Q: What does DFT (PBE) give for EuAu2Al2 (space group I4/mmm)?
A: The density is 9.41 g/cm³, the energy above competing phases is -37 meV/atom, the cohesive energy is 3.67 eV/atom and the states at Fermi level is 0.83 per eV per atom.